First-principles data

compound & space group & method & result \\
\hline
Pr₂USe₅ & Pnma, #62 & r²SCAN+rVV10 & hole effective mass along b 0.74 m_0; hole effective mass along c 4.5 m_0 \\
SbF3 & Ama2 & r²SCAN+rVV10 & hole effective mass along b 2.3 m_0; hole effective mass along c 2.3 m_0; hole effective mass along [100] 4.0 m_0 \\
ordered LiBr₀.₇₅Cl₀.₂₅ & Pmn2₁, #31 & DFT-r2SCAN & hole effective mass along c 2.0 m_0; hole effective mass along [100] 4.0 m_0; hole effective mass along b 6.5 m_0 \\
BaVO₂(PO₄) & P2₁/c, #14 & DFT-r2SCAN & hole effective mass at 41° from the c* axis 2.9 m_0; hole effective mass along b 6.8 m_0; hole effective mass at 41° from the a axis 8.0 m_0 \\
C₁₈H₂₀N₂ & P2₁/c, #14 & r²SCAN+rVV10 & hole effective mass at 10° from the c* axis 3.3 m_0; hole effective mass along b 3.8 m_0; hole effective mass at 10° from the a axis 14 m_0 \\
C₆H₁₂N₆O₁₀Zn & P-1, #2 & r²SCAN+rVV10 & m*h (∥ [101]) 0.87 m_0 \\
C15H12O2 & P21 & r²SCAN+rVV10 & mh* (⊥ bc plane) 4.9 m_0; hole effective mass along b 7.9 m_0; hole effective mass along c 34 m_0 \\
Li₂Cr₂O₇·2H₂O & C2/c, #15 & DFT-r2SCAN & hole effective mass along b 6.9 m_0; hole effective mass along [100] 7.6 m_0; hole effective mass mh* normal to the (001) plane 20 m_0 \\
MnHfSnO6 & P42nm & r²SCAN+U & hole eff. mass (ab plane) 1.8 m_0; hole effective mass along c 2.0 m_0 \\
Li2MnP2O7 & P21/c & r²SCAN+U & hole effective mass along b 9.2 m_0; hole mass 4° off the c-axis 16 m_0; hole effective mass at 4° from the normal to the bc plane 17 m_0 \\
Rb₂CoPdO₄ & Amm2, #38 & r²SCAN+U & hole effective mass along [100] 2.3 m_0 \\
Rb₂Hf(PO₄)₂ & P-3, #147 & DFT-r2SCAN & hole eff. mass (ab plane) 13 m_0; hole effective mass along c 32 m_0 \\
TlCdO(PO₄) & C2/c, #15 & DFT-r2SCAN & hole effective mass along b 1.3 m_0; hole mass along an axis tilted 2° from [101] 1.7 m_0; hole mass along an axis tilted 3° from [10−1] 3.4 m_0 \\
BaPtUO₆ & P-31c, #163 & DFT-r2SCAN & hole eff. mass (ab plane) 1.8 m_0; hole effective mass along c 1.7 m_0 \\
C₂₄H₃₁KN₄O₁₆ & P-1, #2 & r²SCAN+rVV10 & hole mass along an axis tilted 21° from [110] 2.0 m_0; m*h (∥ [1−10]) 4.5 m_0; hole effective mass at 2° from the c* axis 38 m_0 \\
In₃AsO₇ & C222₁, #20 & DFT-r2SCAN & hole effective mass along [100] 0.80 m_0; hole effective mass along c 1.7 m_0; hole effective mass along b 5.6 m_0 \\
CaYSe2F & P4/nmm & DFT-r2SCAN & hole eff. mass (ab plane) 0.72 m_0 \\
C₅H₇N₃O₃ & P2₁/c, #14 & r²SCAN+rVV10 & hole effective mass along b 5.4 m_0; hole mass along an axis tilted 6° from [101] 6.9 m_0; hole mass along an axis tilted 2° from [10−1] 18 m_0 \\
Rb₂Mg₃GeP₄ & C222, #21 & r²SCAN+rVV10 & hole effective mass along b 0.63 m_0; hole effective mass along [100] 1.0 m_0; hole effective mass along c 1.8 m_0 \\
V₂AtBr₅ & C2, #5 & r²SCAN+U+rVV10 & hole effective mass along b 2.0 m_0; hole effective mass along [100] 4.0 m_0; hole effective mass along c 14 m_0 \\
Cs₂CdBrCl₃ & Immm, #71 & r²SCAN+rVV10 & hole effective mass along b 0.42 m_0; hole effective mass along [100] 0.82 m_0 \\
C₁₄H₁₁DyN₂O₁₁ & P-1, #2 & r²SCAN+rVV10 & effective hole mass at 12 degrees from the direction perpendicular to the a–c plane 27 m_0; hole effective mass at 13° from the normal to the bc plane 42 m_0 \\
C₁₇H₁₂N₂O₃ & Cc, #9 & r²SCAN+rVV10 & hole effective mass along c 6.6 m_0; hole effective mass along b 40 m_0 \\
Ba3Y2O6 & Pbam & DFT-r2SCAN & hole effective mass along [100] 1.9 m_0; hole effective mass along c 2.4 m_0 \\
C₄H₁₀K₂O₁₂P₄Zn₂ & P-1, #2 & r²SCAN+rVV10 & hole mass along an axis tilted 18° from [1−11] 7.3 m_0; hole mass along an axis tilted 22° from [011] 11 m_0; hole effective mass at 15° from the normal to the bc plane 25 m_0 \\
alluaudite Na₂Fe₃(PO₄)₃ & - & r²SCAN+U & hole effective mass along b 7.3 m_0; hole mass 15° off the c-axis 16 m_0 \\
C₁₁H₁₈O₄ & P-1, #2 & r²SCAN+rVV10 & hole effective mass along b 5.5 m_0; hole effective mass at 6° from the a axis 18 m_0 \\
Ba₂YScTe₅ & Cmc2₁, #36 & r²SCAN+rVV10 & hole effective mass along b 0.23 m_0; hole effective mass along c 0.88 m_0; hole effective mass along [100] 0.94 m_0 \\
C₁₆H₁₅N₃O₂S & P-1, #2 & r²SCAN+rVV10 & hole mass along an axis tilted 2° from [1−11] 0.76 m_0; hole mass along an axis tilted 14° from [110] 6.0 m_0; hole mass along an axis tilted 14° from [1−1−1] 17 m_0 \\
Na₂SrV₂O₇ & R32, #155 & DFT-r2SCAN & hole eff. mass (ab plane) 14 m_0; hole effective mass along c 2.5 m_0 \\
RhSe₆Cl₃ & R-3c, #167 & r²SCAN+rVV10 & hole eff. mass (ab plane) 1.8 m_0; hole effective mass along c 1.6 m_0 \\
C8H24AsInSi2 & P-1 & r²SCAN+rVV10 & hole mass along an axis tilted 11° from [111] 16 m_0; hole effective mass at 18° from the c* axis 22 m_0; hole mass along an axis tilted 5° from [1−10] 33 m_0 \\